First-principles data

tolbachite (Cl₂Cu) (C2/m); MS2; formation energy: -0.63 eV per atom; vs lab value: formation enthalpy = -220.1 kJ/mol (298 K)
AuMnPtZn (I-4m2); r²SCAN; states at Fermi level with spin-orbit coupling: 0.24 per eV per atom
Hf₃Mn₂Ni (P4/mmm); r²SCAN; unscreened plasma energy of free electrons: 3.66 eV; lowest plasmon: 16.35 eV; sunlight absorbed by an opaque piece: 44 %; daylight through a 10 nm film: 25 %; width of hyperbolic range: 0.00 eV; mean interband ε2 from 800 to 2500 nm: 36
AlZnZr (P6₃/mmc); r²SCAN; states at the Fermi level per eV per atom of its element (Zr 4d): 0.74; states at the Fermi level per eV per atom of its element (Zn 3d): 0.016; states at the Fermi level per eV per atom of its element (Al 3p): 0.13
C22H14N2 (P-1); r2SCAN+rVV10; gap slope with pressure: -161 meV/GPa; calculated gap slope with log volume: 1.48 eV; calculated least direct gap slope with log volume: 1.42 eV; hydrostatic bulk modulus: 9.2 GPa
AtS (P-1), lattice parameters set to SeAt values; BEEF-vdW; lowest optical phonon at the zone centre (negative if imaginary): -91.59 cm⁻¹
CoCr₃Te₈ (C2/m); r2SCAN+rVV10; largest spin moment within a sphere: 3.01 μB
As₅La₈Sn (I-4); r2SCAN+rVV10; states at Fermi level with spin-orbit coupling: 0.82 per eV per atom
La2CoPd (Amm2); r²SCAN; quadrupole coupling size (Co): 44.8 MHz; highest NQR line (Co): 9.57 MHz
Ge₂SbY₅ (I4/mcm); r²SCAN; electrons outside the atoms per formula unit: 0.32
O₈SeTe₃ (P-1); r2SCAN+rVV10; electron mass within layers: 1.0 m_e; electron density of states mass: 2.0 m_e; effective density of conduction states at 300 K: 7.3e+19 per cm³; distance to the next conduction band: 0.19 eV; hole mass: 2.7 m_e; hole mass within layers: 2.8 m_e
NaP₂S₆Y (P-1), neutral P on the S site (site 5 of 6), simulation box of 40 atoms; HSE (remark: doubtful); calculated widest gap near the Fermi level: 1.798 eV